Compound  Symmetry  Method  Result
In3S4  R-3m  r²SCAN+rVV10  cell volume (hexagonal axes) 466.2 Å³; number of formula units Z 3; volume per atom 22.20 Å³
LaAuPdIn  R3m  DFT (PBEsol)  unit cell volume (hexagonal axes, 12 atoms) 267.8 Å³